First-principles data

NaCl-type DyAs by PBE (remark: 4f moments left out) => net moment 0.00 μB/formula unit
Zr2CrZn16 [R3m] by r2SCAN => M_tot 4.28 μB per formula unit
C2CuN2Se2 [C2/m] by rVV10 => total spin moment per formula unit 0.43 μB
Mg4TeSe3 [P-43m] by r2SCAN+rVV10 => magnetic moment per formula unit 0.00 μB
FeRh6Ir5 [Immm] by r2SCAN => net moment per formula unit 0.00 μB
NpRuGa2 [P21/m] by r2SCAN => net magnetic moment 3.58 μB per formula unit
Mn3Pt [P63/mmc] by r2SCAN => M_tot 3.66 μB per formula unit
MnRhN [P4/mmm] by r2SCAN => net magnetisation per formula unit 0.00 Bohr magnetons
Y8In2Ga [C2/m] by r2SCAN => net moment 1.4 μB/formula unit
LaGeI [R-3m] by r2SCAN+rVV10 => total magnetic moment 0.00 μB per formula unit
ZrMn2Fe4Sn6 [Cmmm] by r2SCAN => magnetic moment 0.00 μB/formula unit
AgCu2Co [P-6m2] by RPBE (remark: another spin order may be lower) => magnetic moment 1.71 μB per formula unit
Co7PdNi2 [P3m1] by PBEsol (remark: another spin order may be lower) => net magnetisation per formula unit 13.13 Bohr magnetons
La2MgNi9 [R3m] by r2SCAN => net moment 2.09 μB/formula unit
Ga8As7P [F-43m] by HSE06 => total magnetic moment 0.00 μB/formula unit
TiPdSi [Pnma] by r2SCAN => total magnetic moment 0.00 μB per formula unit
Sr2ZnSi3 [Fmmm] by r2SCAN => net moment 0.00 μB/formula unit
Fe2Cu3Ge [P63/mmc] by LDA (remark: another spin order may be lower) => net magnetisation per formula unit 5.00 Bohr magnetons
MgCo3Al8O16 [P-4m2] by PBE+U (remark: other calculations of this phase find no net moment) => magnetic moment 3.00 μB per formula unit
GdScSi4 [I-4m2] by PBEsol (remark: another spin order may be lower) => magnetic moment 6.84 μB per formula unit
Cs3AlF6 [R-3] by r2SCAN => total spin moment 0.00 μB/formula unit
Na3CaB6C6 [P312] by r2SCAN => total spin moment 0.00 μB/formula unit
CsMn3P5O19 [Cm] by r2SCAN (remark: another spin order may be lower) => total magnetic moment per formula unit 8.99 μB
TlCuRe2O8 [P-3m1] by r2SCAN+rVV10 => total spin moment 0.00 μB per formula unit